First-principles data

At the r²SCAN level, Sr3(BO3)As [P63/mmc] shows a volume of the conventional unit cell (16 atoms) of 314.1 Å³.

At the r²SCAN level, Ni9IrGe2 [Cmmm] shows a unit cell volume of 270.5 Å³, a number of atoms in the cell of 24 and a volume per atom of 11.27 Å³.

At the rVV10 level, Hf2Zr2Se3S2Te3 [Pm] shows a conventional cell volume of 332.9 Å³ and a number of formula units Z of 1.

According to r²SCAN, CaNb2Se4 [Pbcn] has a unit cell volume (28 atoms) of 636.2 Å³ and a volume per atom of 22.72 Å³.

At the r²SCAN level, Al2O3 [Pbam] shows a unit cell volume of 240.8 Å³ and a number of atoms in the cell of 20.

At the GGA-PBEsol level, NbCd3 [Pm-3m] shows a cell volume V of 75.76 Å³, a number of atoms in the cell of 4 and a volume per atom of 18.94 Å³.

At the r²SCAN level, CaAl11 [I41/amd] shows a unit cell volume (Z = 4) of 869.8 Å³.

According to MACE-MPA-0 (machine-learned potential), TiNiZn2 [Fm-3m] has a cell volume V (Z = 4) of 216.1 Å³.

At the r²SCAN level, Ba2TaNb4O9 [P4/mmm] shows a unit cell volume (16 atoms) of 213.9 Å³.

At the PET-OMAD-S (machine-learned potential) level, Y3GaAlSb5 [R3m] shows a volume of the unit cell (hexagonal axes, Z = 3) of 1060 Å³.

According to DFT-LDA, MgZn3Se2Te2 [Cmmm] has a conventional cell volume of 329.6 Å³ and a number of formula units Z of 2.

According to MACE-MPA-0 (machine-learned potential), Hf3Nb3CoSb2 [P-62m] has a unit cell volume of 173.8 Å³ and a number of formula units Z of 1.

According to HSE, La2Zn3Ge [Pmm2] has a unit cell volume (Z = 1) of 142.6 Å³ and a volume per atom of 23.77 Å³.

According to DFT-LDA, FeNiS4 [P2/m] has a conventional cell volume (6 atoms) of 80.72 Å³.

According to r²SCAN, Cs2AuBi [Cmcm] has a conventional cell volume (16 atoms) of 713.8 Å³.

At the SCAN+rVV10 level, Mo4GaC2P [P-6m2] shows a unit cell volume of 103.1 Å³ and a number of formula units Z of 1.